1. In2GeTe4 [Cmc21]: r2SCAN+rVV10 magnetic moment 0.00 μB/formula unit
2. LiLuMo2O8 [I-4]: r2SCANh magnetic moment 0.00 μB/formula unit